1. RbBiCdTe3 [P21/m]: r2SCAN+rVV10 Cd 4d-band center vs. VBM (occupied states) -8.24 eV, occupation n_5s per Te atom 1.9, Te 5s-band center vs. VBM (occupied states) -10.13 eV, occupation n_5p per Te atom 4.8, Te 5p-band center vs. VBM (occupied states) -1.51 eV
2. YPd2Ge2 [I4/mmm]: WC ΔH$_{f}$ -0.9 eV atom⁻¹
3. tetragonal Cu$_{5}$YSb [P4/mmm], constrained to the YPd$_{5}$Sb lattice: GGA-PBEsol average nearest-neighbor distance 2.712 Å, mean first-shell distance ⟨R⟩ for the Cu site 2.874 Å
4. TlAg3F7 [Cm]: r2SCAN meta-GGA Fermi-level DOS including spin-orbit effects 0.24 per eV per atom
5. trigonal HgCd$_{5}$STe$_{5}$ [P3m1]: r2SCAN meta-GGA ΔH$_{f}$ -0.5 eV atom⁻¹
6. tetragonal AlNb$_{2}$Sc [P4/mmm]: r2SCAN meta-GGA electric field gradient (EFG) V$_{zz}$ at scandium nuclei -3.49 ×10²¹ V/m², Sc quadrupolar asymmetry parameter η$_{Q}$ 0.00, absolute value of the nuclear quadrupole coupling constant of scandium 18.5 MHz, highest Sc NQR frequency 3.97 MHz, electric field gradient (EFG) V$_{zz}$ at niobium nuclei -2.24 ×10²¹ V/m², Nb quadrupolar asymmetry parameter η$_{Q}$ 0.95
7. MgCu4Sb2 [P42/mnm]: r2SCAN meta-GGA mean imaginary part of the interband dielectric function from 800 to 2500 nm 23
8. hexagonal Tc (0001)/tetragonal ZnSnP$_{2}$ (110) interface, lattice match 2: r2SCAN+rVV10 (remark: this method failed a lab check: work of separation) ideal work of separation 2.71 J m⁻²
9. rhombohedral Zn$_{2}$Ni$_{7}$Ca$_{3}$ [R$\bar{3}$m]: r2SCAN meta-GGA d$_{NN}$(Ni–Zn) 2.45 Å, d$_{NN}$(Ni–Ni) 2.48 Å, d$_{NN}$(Ca–Ni) 2.89 Å, d$_{NN}$(Ca–Zn) 2.93 Å
10. Ca2AgWO6 [P1]: r2SCAN meta-GGA antiferromagnetic-to-paramagnetic transition temperature 34 K, T$_{ord}$ (mean field) 47 K, θ$_{CW}$ -25 K, magnon energy bandwidth 28 meV, maximum magnon velocity 17 km s⁻¹, slowest magnon speed 3.6 km s⁻¹
11. monoclinic Mg$_{3}$TeSe$_{2}$ [Cc], interstitial selenium (Se$_{\mathrm{i}}$), at the defect's most favorable μ limit: r2SCAN+rVV10 with HSE06 band edges formation energy with the Fermi level at midgap 2.32 eV
12. trigonal TlGe$_{2}$Te$_{3}$ [P$\bar{3}$1m]: HSE06 hybrid DFT theoretical band gap 0.0 eV
13. monoclinic Co$_{3}$Sr$_{3}$O$_{8}$ [Cm]: r2SCAN+U shifted to the HSE06 gap theoretical blueshift of the absorption onset from the bandgap 0.45 eV, α$_{dir}$(589 nm) 20 per μm, maximum theoretical PV efficiency for a 0.5-micrometer-thick absorber (direct absorption only) 18.4 %
14. tetragonal NbTa$_{4}$Ge$_{3}$ [I4/mcm]: r2SCAN meta-GGA mass density 13.03 g cm⁻³, formation energy with respect to competing phases 29 meV per atom, atomisation energy per atom 6.65 eV atom⁻¹, D(E$_{F}$) 0.42 per eV per atom
15. Na2MnZr2Te6 [C2/m]: r2SCAN+rVV10 theoretical direct gap E$_{g}$^dir 0.53 eV, theoretical band gap with SOC 0.22 eV
16. tetragonal Pt$_{2}$YSr [P4/mmm]: r2SCAN meta-GGA ε$_{2}$^inter(0.5 eV) 19, ε$_{2}$^inter(0.75 eV) 10, ε$_{2}$^inter(1 eV) 7.4, ε$_{2}$^inter(1.25 eV) 13, ε$_{2}$^inter(1.5 eV) 19, ε$_{2}$^inter(2 eV) 15
17. monoclinic WFeLiO$_{4}$Cl [P2$_{1}$/m]: HSE06 hybrid DFT maximum absolute local magnetic moment on Fe (atomic-sphere integration) 3.40 μ_B
18. tetragonal CdSnP$_{2}$ (100)/zinc-blende BeTe (100) interface, lattice match 2: r2SCAN+rVV10 work of separation W$_{sep}$ 2.30 J m⁻², distance between the closest film and substrate atoms 2.11 Å
19. tetragonal Al$_{7}$AuBa$_{2}$ [P$\bar{4}$m2]: r2SCAN meta-GGA ΔH$_{f}$ -0.4 eV atom⁻¹
20. monoclinic BiInSr$_{2}$P [P2$_{1}$/m]: r2SCAN+rVV10 unscreened Drude plasma frequency ħω_p 2.01 eV, minimum Drude plasma frequency over polarization directions 1.46 eV, lowest plasmon energy 11.00 eV, absorptance averaged over the solar spectrum in the opaque limit 66 %, luminous transmittance of a 10 nm thick film 45 %, hyperbolic bandwidth 0.00 eV
21. Bi2InS4Cl [C2/m]: r2SCAN+rVV10 average on-site force constant of Bi 98 N/m, average on-site force constant of In 116 N/m, average on-site force constant of S 109 N/m, average on-site force constant of Cl 36 N/m
22. NiTe, nanosheet, bilayer, one layer rotated by 180°, Te directly above Ni: r2SCAN+D3(BJ) density of states within about 0.2 eV of the Fermi energy 0.771 states/eV per atom, adhesion energy between the two layers 0.538 J m⁻²
23. monoclinic FeSr$_{2}$F$_{6}$ [P2$_{1}$/c]: r2SCAN+U B/G 2.07, speed of longitudinal sound waves 4.16 km s⁻¹, transverse sound velocity 2.25 km s⁻¹, Debye-averaged speed of sound 2.51 km s⁻¹, Debye temperature θ$_{D}$ 303 K, minimum lattice thermal conductivity κ$_{min}$ 0.79 W/mK
24. monoclinic Pt$_{2}$Rh$_{3}$V$_{4}$ [C2/m]: r2SCAN meta-GGA DOS(E$_{F}$) 0.78 per eV per atom
25. Li2Ti6O13 [C2/m], interstitial Ti, in the growth that favours it most: r2SCAN with HSE06 band edges (remark: further charges may be stable) formation energy at the VBM for charge state +2 -4.97 eV, formation energy at the VBM for charge state +1 -0.48 eV
26. Fe(SeO3)F [P21/c]: r2SCAN+U net magnetization 0.0 μ_B/atom
27. rhombohedral RhCaF$_{6}$ [R$\bar{3}$]: SevenNet-l3i5 (machine-learned potential) atomic volume 16 Å³/atom
28. Lu3ScH4O4Se4 [Cm]: MACE-MPA-0+D3(BJ) (machine-learned potential) atomic volume 15 Å³/atom
29. Ba3MnSb2O6 [P-3m1], at 9 GPa: PBEsol+SOC net magnetization 0.4 μ_B/atom
30. monoclinic VGa$_{2}$NiO$_{6}$ [C2/c]: r2SCAN+U occupation n_3d per Ni atom 8.2, Ni 3d-band center vs. VBM (occupied states) -2.79 eV, occupation n_4s per Ga atom 0.5, Ga 4s-band center vs. VBM (occupied states) -6.61 eV, occupation n_4p per Ga atom 0.7, Ga 4p-band center vs. VBM (occupied states) -4.53 eV
31. cubic GaNiCuTi [F$\bar{4}$3m]: LDA (VWN) theoretical band gap 0.0 eV
32. rhombohedral MnFe$_{2}$Sb$_{2}$P$_{6}$O$_{24}$ [R$\bar{3}$]: r2SCAN+U Mn phonon band center 128 cm⁻¹, Fe phonon band center 255 cm⁻¹, Sb phonon band center 248 cm⁻¹, P phonon band center 648 cm⁻¹, O phonon band center 516 cm⁻¹